First-principles data

formula  symmetry  theory  T_c (anisotropic Eliashberg, r2SCAN) [K]
rhombohedral Ti2AsTe2  No. 166  anisotropic Eliashberg theory in r2SCAN  0.0